First-principles data

Li14Mn2Se9 (No. 147)
functional: DFT (r2SCAN)
energy above hull: 11 meV/atom
cohesive energy: 3.39 eV/atom
density: 3.10 g/cm³